Calculated properties

BaAcAlS4 in P21/m
functional: r²SCAN + spin-orbit coupling
valence spin splitting: 0.00 meV
valence spin splitting coefficient α: 0.00 eV Å
conduction spin splitting: 0.00 meV
conduction spin splitting coefficient α: 0.00 eV Å